First-principles data

* BaSrNi$_2$Si$_2$ (P4mm, No. 99): hybrid DFT (HSE06) unit-cell volume (6 atoms) 150.7 Å³
* Mg$_2$Pd$_3$O$_8$ (P6$_3$mc, No. 186): DFT-PBEsol volume of the unit cell 287.1 Å³, number of formula units Z 2
* PdRh (P4/mmm): PET-OMAD-S (machine-learned potential) unit cell volume 27.97 Å³, number of atoms in the cell 2
* Ce$_2$SbTe (P4/mmm, No. 123): r2SCAN+rVV10 unit cell volume 133.0 Å³, number of formula units Z 1, volume per atom 33.25 Å³
* InAlPSb (P3m1, No. 156): PBE+D3(BJ) volume of the unit cell 109.8 Å³, number of formula units Z 1
* Ca$_2$NiSi$_3$ (Fmmm, No. 69): DFT (r2SCAN) unit cell volume 952.8 Å³, number of formula units Z 8
* LaZnGaAl$_2$ (I$\bar{4}$m2, No. 119): DFT (r2SCAN) unit cell volume (Z = 2) 204.2 Å³, volume per atom 20.42 Å³
* NbWS$_4$ (P1, No. 1): PBE+D3(BJ) cell volume (Z = 1) 106.4 Å³, volume per atom 17.74 Å³